{"compound": "BaSrYSbO6", "space_group": "P222", "method": "r²SCAN", "hull distance [meV per atom]": 15, "cohesive energy [eV/atom]": 5.69, "calculated density [g/cm3]": 6.06, "formation energy per atom including spin-orbit coupling [eV/atom]": -2.929}
{"compound": "nickel tantalate", "space_group": "Pbcn", "method": "r2SCAN+U", "nickel electric field gradient (Vzz) [×10²¹ V/m²]": -1.31, "asymmetry parameter η of the Ni EFG tensor": 0.08, "size of the Ni NMR quadrupolar coupling CQ [MHz]": 5.12, "position of the highest-frequency peak in the nickel NQR spectrum [MHz]": 2.56, "tantalum electric field gradient (Vzz) [×10²¹ V/m²]": 16.0, "asymmetry parameter η of the Ta EFG tensor": 0.50}
{"compound": "C8H19AlCl2N2", "space_group": "P21", "method": "r2SCAN+rVV10", "average volume of nitrogen atoms by Bader partitioning [Å3]": 11.8, "average volume of hydrogen atoms by Bader partitioning [Å3]": 6.8, "average volume of aluminum atoms by Bader partitioning [Å3]": 4.3, "average volume of carbon atoms by Bader partitioning [Å3]": 8.4, "average volume of chlorine atoms by Bader partitioning [Å3]": 34.6}
{"compound": "luzonite Cu3AsS4", "method": "r²SCAN", "directionally averaged linear thermal expansion coefficient αL at 1000 K [×10⁻⁶ K⁻¹]": 14.6}
{"compound": "Na6Au2O", "space_group": "Fm-3m", "method": "r²SCAN", "wavelength of the dip in reflectivity [nm]": 570, "R_min at the reflectivity dip [%]": 13}
{"compound": "CsLiZnCl4", "space_group": "P21/m", "method": "r2SCAN+rVV10", "size of the Li NMR quadrupolar coupling CQ [MHz]": 0.020, "position of the highest-frequency peak in the lithium NQR spectrum [MHz]": 0.012, "zinc electric field gradient (Vzz) [×10²¹ V/m²]": 2.64, "asymmetry parameter η of the Zn EFG tensor": 0.59, "size of the Zn NMR quadrupolar coupling CQ [MHz]": 7.79, "position of the highest-frequency peak in the zinc NQR spectrum [MHz]": 2.20}
{"compound": "SrCu7Zn5", "space_group": "Imm2", "method": "r²SCAN", "resistivity × MFP, worst axis [×10⁻¹⁶ Ω m²]": 13.7}
{"compound": "Ag7Al3(110) surface", "space_group": "Pmm2", "system": "4.7 Å film", "method": "r²SCAN", "surface energy σ [J/m2]": 0.80}